Simulation summary

Mn₂TiO₆ in P3̄1m, trigonal by r²SCAN+U => theoretical shear strength of the (001) planes in the a direction 29.66 GPa, critical shear strain γc at peak stress 30 %